DFT results

compound & space group & case & theory & DOS within ~0.4 eV of E$_F$ [states/eV per atom] \\
\hline
Zr3Pd3Zn2Al & Cm & Cu substituting for Zn, 1 in 12 & DFT-HSE06 & 0.521 \\